Simulation summary

When Ta10PdPt [C2/m] is calculated with EAM (force field) (remark: doubtful: the cell and its end members may not have kept one structure), the mixing energy relative to Ta5Pd and Ta5Pt in the Cmmm structure is 0.699 meV/atom.